Simulation summary

| Compound | Space group | Method | Remark | Result |
|---|---|---|---|---|
| trigonal CuNiPt | P3m1 | GGA-PBEsol | doubtful; another spin order may be lower | net moment 0.51 μB per formula unit |
| trigonal B<sub>2</sub>BaBe<sub>2</sub>F<sub>2</sub>NiO<sub>6</sub> | P-3 | DD-r2SCANH | another spin order may be lower | net moment 2.00 μB per formula unit |
| HfNi2N | P21/c | r²SCAN | the magnetic order is undecided | net moment 1.1 μB/formula unit |
| monoclinic HfLu<sub>11</sub>O<sub>28</sub>Sb<sub>3</sub>Si | C2/m | HSEsol | - | net magnetic moment 0.00 μB per formula unit |